Computed values

Conduction electrons in BaSb2 (P2_1/m, No. 11) was studied in r2SCAN + spin-orbit coupling (remark: The undoped crystal's own electrons and holes change the coefficient by 10 μV/K or more up to 10²⁰ per cm³ at 300 K, up to 10²⁰ at 600 K and up to 10²¹ at 900 K, and the second set's often at heavier doping and lower temperature too. Those values hang on the overlap, and on giving electrons and holes the same relaxation time. r2SCAN can close a real gap), where its thermopower at 900 K for a doping level of 1e+18 cm⁻³ equals -35 μV/K, its thermopower at 900 K for a doping level of 1e+19 cm⁻³ equals -38 μV/K, its thermopower at 900 K for a doping level of 1e+20 cm⁻³ equals -65 μV/K and its thermopower at 900 K for a doping level of 1e+21 cm⁻³ equals -101 μV/K.
BiSc2Te (R3m, No. 160) was studied in r2SCAN+rVV10, where its electric field gradient V_zz at Bi equals 5.78 ×10²¹ V/m², its electric field gradient asymmetry η at the bismuth nucleus equals 0.00, its magnitude of C_Q(Bi) equals 59.0 MHz, its Bi NQR frequency ν_NQR (highest line) equals 9.83 MHz, its electric field gradient V_zz at Te equals 0.76 ×10²¹ V/m² and its electric field gradient asymmetry η at the tellurium nucleus equals 0.00.
Within r2SCAN+rVV10, HfGeTe (P4/nmm, No. 129) is found to have a magnetic moment of 0.00 μB/atom.
Within r2SCAN with HSE06 band edges, nitrogen-site carbon in ordered Ga0.75Al0.25N (Pm, No. 6) (site 1a at 0.88 0 0.67, in the growth that favours it most) is found to have an E_f(q = +3, E_F = E_VBM) of 2.58 eV, an E_f(q = +2, E_F = E_VBM) of 2.84 eV, an E_f(q = 0, E_F = E_VBM) of 2.58 eV and an E_f(q = -1, E_F = E_VBM) of 3.82 eV.